{"formula": "monoclinic HfSnPt₂Se₈", "sg": "P2/m", "case": "uniaxial strain ∥ [100]: -2.4%", "xc": "r2SCAN+D3(BJ)", "softest optical mode frequency at q = 0 (negative if unstable) [1/cm]": -68.54}